Simulation summary

r2SCAN+U predicts that Ba2CaCuMn2F14 in C2/c has a gap slope with pressure of -59.5 meV/GPa, a computed gap slope with log volume of 3.54 eV, a computed least direct gap slope with log volume of 3.61 eV, a log moment slope with log volume of 0.04 and a hydrostatic bulk modulus of 59.5 GPa. DFT-r2SCAN gives La2ZnSnO6 in R-3 a gap slope with pressure of 34.4 meV/GPa, a computed gap slope with log volume of -5.33 eV, a computed least direct gap slope with log volume of -5.30 eV and a hydrostatic bulk modulus of 155 GPa. r2SCAN+rVV10 gives Tl2O in R-3m a gap slope with pressure of -84.3 meV/GPa, a computed gap slope with log volume of 2.30 eV, a computed least direct gap slope with log volume of 1.64 eV and a hydrostatic bulk modulus of 27.3 GPa. DFT-r2SCAN gives Ba2NbN3 in Cmce a gap slope with pressure of -4.3 meV/GPa, a computed gap slope with log volume of 0.30 eV, a computed least direct gap slope with log volume of 0.43 eV and a hydrostatic bulk modulus of 68.6 GPa.